With r²SCAN+U, we obtain for MnCr2MoO8 (Cmmm) a free-carrier plasma energy without interband screening of 1.57 eV, a minimum unscreened ħω_p over polarizations of 1.11 eV, a lowest volume plasmon energy E_p of 0.75 eV, a transparency window width above the plasmon energy of 0.17 eV, a solar absorptance of an opaque sample of 74 % and a visible light transmittance of a 10 nm film of 55 %. Calculations on tetragonal Pt-Ag compound Pt4Ag (#139) with DFT (r2SCAN) yield a free-carrier plasma energy without interband screening of 6.12 eV, a minimum unscreened ħω_p over polarizations of 4.87 eV, a −ε_1/ε_2 at 633 nm of 0.82, a solar absorptance of an opaque sample of 25 %, a visible light transmittance of a 10 nm film of 20 % and a bandwidth of hyperbolic dispersion of 0.00 eV.